We ran PET-MAD-S 1.6 (machine-learned potential) on Ag4 P1 Sb1 Sr1 (R3m) and found that its cell volume (hexagonal axes, 21 atoms) is 459.1 Å³. When Pt5 Rh4 (I4/mmm) is calculated with DFT-PBEsol, the cell volume is 258.2 Å³ and the number of atoms in the cell is 18. When H1 La1 Se1 Te1 (Pm) is calculated with rev-vdW-DF2, the conventional cell volume is 219.6 Å³, the number of formula units Z is 2 and the volume per atom is 27.45 Å³. When fcc Fe (Fm-3m) is calculated with DFT-r2SCAN (remark: not the ground state; doubtful), the unit cell volume is 48.50 Å³ and the number of atoms in the cell is 4. When Lu2 O4 Zn1 (P-3m1) is calculated with DFT-r2SCAN, the cell volume V is 189.3 Å³ and the number of formula units Z is 2. We ran MACE-MPA-0 (machine-learned potential) on Ca1 Pd1 Si1 (P2_1/c) and found that its volume of the unit cell is 238.3 Å³ and its number of formula units Z is 4. When ordered Sc0.5Al0.5N (P4/mmm) is calculated with rSCAN, the unit cell volume (4 atoms) is 40.01 Å³. When Fe4 Sc1 Ti1 (F-43m) is calculated with SOGGA (remark: doubtful), the volume of the conventional unit cell (24 atoms) is 306.1 Å³ and the volume per atom is 12.75 Å³. We ran DFT-r2SCAN on zinc-blende AlP and found that its unit cell volume (Z = 4) is 163.9 Å³ and its volume per atom is 20.49 Å³. We ran DFT-PBEsol on zinc-blende TiC and found that its unit cell volume (Z = 4) is 103.0 Å³ and its volume per atom is 12.88 Å³. We ran DFT-r2SCAN on cinnabar-type HgSe (P3221) and found that its conventional cell volume is 167.1 Å³ and its number of atoms in the cell is 6. When F1 N1 Zr1 (P4/nmm) is calculated with r2SCAN+D4, the unit cell volume (6 atoms) is 72.72 Å³ and the volume per atom is 12.12 Å³. We ran DFT-r2SCAN on Sn7SSe3Te3 (Cm) and found that its cell volume V is 833.6 Å³ and its number of formula units Z is 2. When In1 O1 Sc1 Yb2 (P4/mmm) is calculated with DFT-HSE06, the unit cell volume is 105.5 Å³, the number of atoms in the cell is 5 and the volume per atom is 21.09 Å³. When Au2 Si2 Y1 (I4/mmm) is calculated with DFT-PBEsol, the unit cell volume (Z = 2) is 180.0 Å³. We ran PET-OMAD-S (machine-learned potential) on Zn6SSe2Te3 (Pm) and found that its conventional cell volume is 293.6 Å³ and its number of atoms in the cell is 12.